Calculated properties

r2SCAN+rVV10 gives HfZr3 (space group P6_3/mmc, #194) an E_form of 0.01 eV atom⁻¹. r2SCAN+U gives CoF6Y (space group C2, #5) a C44 of 45.8 GPa, a C55 of 49.0 GPa, a C66 of 8.3 GPa, a C15 of 9.7 GPa, a C25 of -12.5 GPa and a C35 of -1.7 GPa. DFT (r2SCAN) gives FNb2O7Sb (space group Cmmm, #65) (under biaxial strain of +3% in the (001) plane, other dimensions fixed) an average electron effective mass of 0.30 m_0. PET-OMat-S (machine-learned potential) predicts that AgMgRbTe2 (space group I-4m2, #119) has a K0 of 19 GPa. r2SCAN+U+rVV10 gives I8Mn2NaTl (space group P-3, #147) a Tl 6s partial density of states at the Fermi level per eV per Tl atom of 0.006, a Tl 6p partial density of states at the Fermi level per eV per Tl atom of 0.022, a Mn 3d partial density of states at the Fermi level per eV per Mn atom of 0.17 and an I 5p partial density of states at the Fermi level per eV per I atom of 0.60. r2SCAN with HSE06 band edges predicts that S_{O} in tetragonal BaO3Ti (1b position, fractional coordinates 0.5, 0.5, 0.04, optimal growth conditions for forming the defect) (remark: By its imaginary polar vibration the perfect crystal would distort at 0 K, and these numbers are for the undistorted form) has a formation energy for EF in the middle of the band gap of 2.46 eV. DFT (r2SCAN) predicts that Hg2Pb3S5 (space group C2/m, #12) has a mean atomic volume of 25.0 Å^3/atom. r2SCAN+rVV10 predicts that Cs3KO5Sb2 (space group Cm, #8) has an E above hull of 19 meV per atom, a cohesive energy of 3.79 eV atom⁻¹, a crystal density of 4.57 g/cm3 and a formation energy E_f calculated with spin–orbit coupling (SOC) of -1.685 eV atom⁻¹. r2SCAN+rVV10 gives Cl3CsInRb (space group C2/m, #12) an electron effective mass along b of 0.43 m_0 and an electron effective mass along the c axis of 0.84 m_0. AM05 gives AgCu5 (space group Amm2, #38) a theoretical band-gap energy of 0.00 eV. DFT (r2SCAN) gives PSi2Ti6 (space group P-62m, #189) a position of the reflectivity dip of 510 nm and a R at the reflectance dip of 41 %. r2SCAN + spin-orbit coupling predicts that electrons in InMo3Se3 (space group P63/m) (remark: The undoped crystal's own electrons and holes change the coefficient by 10 μV/K or more up to 10²⁰ per cm³ at 300 K, up to 10²⁰ at 600 K and up to 10²¹ at 900 K, and the second set's often at heavier doping and lower temperature too. Those values, of which some even have their sign reversed, hang on the overlap, and on giving electrons and holes the same relaxation time. r2SCAN can close a real gap. HSE06 gives these bands no gap) has a Seebeck coefficient at 300 K and a carrier concentration of 1e+19 cm⁻³ of 7 uV/K and a Seebeck coefficient at 300 K and a carrier concentration of 1e+21 cm⁻³ of -20 uV/K. DD-r2SCANH with spin-orbit coupling gives LuO9Ta3 (space group P2_1/m, #11) a theoretical band-gap energy of 5.59 eV. DFT (r2SCAN) predicts that MnCr2Se4 (space group C2/m) has a frequency-pressure slope of the highest phonon mode of 3.1 cm-1/GPa, a mode gamma of the highest-energy phonon of 0.68, a minimum Grüneisen coefficient of vibrational modes with wavenumbers of at least 50 cm-1 of 0.3 and a B of 61 GPa. r2SCAN+U gives AlCr7O12 (space group R3, #146) a net spin moment of 0.15 μB per atom. hybrid DFT (HSE06) predicts that YRhInAl4 (space group P4/mmm) (remark: doubtful: it includes the strain energy of another functional's geometry) has an E_form of -0.72 eV atom⁻¹. DFT (r2SCAN) gives CdBe2Se3 (space group Fdd2) (remark: signs depend on the cell's orientation) a r13^ion of 0.12 pm/V, a r23^ion of -0.06 pm/V, a r42^ion of 0.15 pm/V, a r51^ion of -0.30 pm/V and a r33^ion of -0.17 pm/V. DFT (r2SCAN) gives Li2AuGe (space group F-43m) a mean imaginary dielectric constant ε₂ due to interband transitions at wavelengths of 800 to 2500 nm of 10. DFT (r2SCAN) gives T2-B2SiTa5 a mean atomic volume of 13.9 Å^3/atom. r2SCAN+rVV10 gives ThTe(100) grown on Y3Al5O12(100), lattice match 2 a minimum atom–atom distance between film and substrate of 2.26 Å and an interface dipole (ID) of 1.27 eV. DFT (r2SCAN) predicts that the calcite-type BO3Sc (01-12) surface (half a plane of O termination above half a plane of BO, half a plane of O and Sc, from the bulk band edges) has an E_vac − E_VBM of 8.34 eV. DFT (r2SCAN) gives H2Np2SSe (space group P-3m1, #164) a net spin moment of 0.00 μB per atom. DFT (r2SCAN) gives grossite Al4CaO7 a vibrational free energy at 50 K of 86 meV per atom, a vibrational free energy at 100 K of 85 meV per atom, a vibrational free energy at 200 K of 80 meV per atom, a vibrational free energy at 298 K of 68 meV per atom, a vibrational free energy at 600 K of 1 meV per atom and a vibrational free energy at 1000 K of -141 meV per atom. r2SCAN+U predicts that La16O48ReTi11 (space group R-3, #148) has a mean atomic volume of 12.4 Å^3/atom. DFT (r2SCAN) predicts that Ga4NiPt3Y2 (space group P-4m2, #115) has a C11 of 135 GPa, a C12 of 133 GPa, a C13 of 127 GPa, a C33 of 185 GPa, a C44 of 46.6 GPa and a C66 of 37.0 GPa. DFT (r2SCAN) predicts that C5Hf4Nb (space group R-3m, #166) has a mean imaginary dielectric constant ε₂ due to interband transitions at wavelengths of 800 to 2500 nm of 19. DFT (r2SCAN) predicts that MoTi3 (space group Immm, #71) has a K0 of 135 GPa. r2SCAN+rVV10 predicts that Ti3SiC2(0001) grown on Bi2S3(100) (remark: this method failed a lab check: work of separation) has a work per unit area to separate the interface into two free surfaces of 3.06 J/m². r2SCAN + spin-orbit coupling gives valence-band holes in anorpiment (As2S3) a Seebeck coefficient at 300 K and a carrier concentration of 1e+18 cm⁻³ of 548 uV/K, a Seebeck coefficient at 300 K and a carrier concentration of 1e+19 cm⁻³ of 350 uV/K, a Seebeck coefficient at 300 K and a carrier concentration of 1e+20 cm⁻³ of 163 uV/K and a Seebeck coefficient at 300 K and a carrier concentration of 1e+21 cm⁻³ of 37 uV/K. PET-OMat-S (machine-learned potential) predicts that FeO6Sc2V (space group R3, #146) ((0001)-plane biaxial strain: -2.4%) has a mean atomic volume of 11.0 Å^3/atom. Measurements on MgO3Si (P21/c) find a bulk modulus of 111 GPa (clinoenstatite P21/c). DFT (r2SCAN) gives low clinoenstatite MgO3Si a K0 of 116 GPa. hybrid DFT (HSE06) predicts that RuSbAs (space group P21/c) has a theoretical Eg^dir of 1.11 eV, a theoretical Eg^SOC of 0.75 eV and a theoretical Eg^dir (with SOC) of 1.12 eV.